Computed values

optB88-vdW predicts that Al3AuSi2Y3 (P-62m) has a unit cell volume of 179.4 Å³ and a number of atoms in the cell of 9.
PET-OMAD-S+D3(BJ) (machine-learned potential) predicts that ordered GaSe0.75S0.25 (P3m1) has a unit-cell volume (8 atoms) of 177.9 Å³.
DFT-LDA predicts that Pt2NiGa (P4/mmm) has a unit cell volume (4 atoms) of 53.07 Å³.
r2SCAN+U gives MoNi2O6 (P1) a cell volume (Z = 7) of 794.4 Å³ and a volume per atom of 12.61 Å³.
PET-MAD-S 1.6 (machine-learned potential) predicts that InO4ScZn (R3m) has a conventional cell volume (hexagonal axes, 21 atoms) of 264.3 Å³.
DFT (PBEsol) gives ordered Al0.5InGa0.5AsBi (Pmm2) a unit cell volume of 238.5 Å³, a number of atoms in the cell of 8 and a volume per atom of 29.81 Å³.
r2SCAN meta-GGA predicts that TlV5S8 (Cm) has a cell volume of 513.0 Å³ and a number of atoms in the cell of 28.
r2SCAN meta-GGA predicts that HfPt (Pmma) has a unit cell volume of 73.14 Å³ and a number of formula units Z of 2.
r2SCAN+rVV10 predicts that Co3Mn (Pm-3m) has a conventional cell volume of 46.38 Å³ and a number of formula units Z of 1.
MACE-MPA-0 (machine-learned potential) gives LaO6Y3 (R3) a cell volume V (hexagonal axes, 30 atoms) of 467.5 Å³.
MS-B86bl predicts that SiTaV (P4/nmm) has a volume of the conventional unit cell of 87.13 Å³ and a number of atoms in the cell of 6.
DFT (PBEsol) gives orthorhombic PtSi (Pnma) a unit cell volume (8 atoms) of 119.6 Å³.
DFT (PBEsol) gives BiFeTe2Zr2 (P-4m2) a unit cell volume of 133.0 Å³ and a number of formula units Z of 1.
TPSS gives C3Pb (P-4m2) a unit cell volume of 48.46 Å³ and a number of formula units Z of 1.
r2SCAN+rVV10 gives As2Mg2Sr6Te5 (R-3m) a unit cell volume (hexagonal axes, 45 atoms) of 1475 Å³ and a volume per atom of 32.77 Å³.
rSCAN predicts that Cu2HfSSe2 (C2/m) has a unit-cell volume (Z = 4) of 485.1 Å³.
HSE12 gives Cu2HgZr (Fm-3m) a volume of the unit cell (Z = 4) of 257.7 Å³.
MACE-MPA-0 (machine-learned potential) predicts that Br5Cr2 (C2/c) has a volume of the conventional unit cell (28 atoms) of 782.1 Å³.
r2SCAN meta-GGA gives In2Ga5Al (P-1) a cell volume of 164.2 Å³, a number of atoms in the cell of 8 and a volume per atom of 20.52 Å³.
rev-vdW-DF2 gives alpha-B2Mo a unit-cell volume of 26.50 Å³ and a number of atoms in the cell of 3.
PET-OMAD-S (machine-learned potential) gives Zn5Se2Te3 (C2/m) a unit cell volume of 421.3 Å³ and a number of formula units Z of 2.
r2SCAN meta-GGA predicts that BaCu2O3 (Fddd) has a conventional cell volume (Z = 8) of 689.3 Å³.
r2SCAN meta-GGA gives AsNi5Sn (P4/mmm) a unit cell volume (Z = 1) of 89.53 Å³.
r2SCAN+rVV10 gives Mg2SnSiP4 (I-4) a unit cell volume of 363.7 Å³ and a number of formula units Z of 2.
PET-OMAD-S (machine-learned potential) predicts that RbMgBiCl6 (P312) has a unit cell volume of 285.7 Å³ and a number of formula units Z of 1.
r2SCAN meta-GGA gives Dy3GdNi4 (Pm) a cell volume of 157.9 Å³ and a number of formula units Z of 1.
DFT-LDA gives BN (Fmm2) a conventional cell volume of 70.28 Å³ and a number of atoms in the cell of 8.
PET-OMAD-S (machine-learned potential) gives AgAl (R-3m) a unit cell volume (hexagonal axes, 12 atoms) of 195.4 Å³.
PET-OMAD-S (machine-learned potential) predicts that Cd3SSe2 (R3) has a unit cell volume (hexagonal axes, Z = 6) of 970.9 Å³.
r2SCAN meta-GGA predicts that K2Te (P63/mmc) has a volume of the unit cell of 226.7 Å³ and a number of atoms in the cell of 6.
r2SCAN+rVV10 predicts that AcBi2Na3Se6 (C2/m) has a volume of the unit cell (Z = 2) of 662.2 Å³.
revPBE predicts that MgCdSe2 (I-42d) has a volume of the conventional unit cell of 466.7 Å³, a number of atoms in the cell of 16 and a volume per atom of 29.17 Å³.